Simulation summary

According to r2SCAN, rhombohedral Sc₃Rh₄Sb (R3̄m, no. 166) has a V_zz at the Sb nucleus of -3.36 ×10²¹ V/m², an EFG asymmetry (Sb) of 0.00, an unsigned quadrupole coupling constant (QCC) of Sb of 44.1 MHz and a highest NQR transition frequency for Sb of 13.2 MHz. At the r2SCAN level, monoclinic HfZrO (302̄) (P2₁/c, no. 14) shows a WF of 3.18 eV.